[DFT (r2SCAN)] Fe₄CoNi₃B₄ (space group Amm2, orthorhombic) (remark: another spin order may be lower): net magnetic moment = 11.46 μB/formula unit
[r2SCAN+rVV10] Ba₃Pb₅S₈ (space group R3m, rhombohedral): total magnetic moment = 0.00 μB per formula unit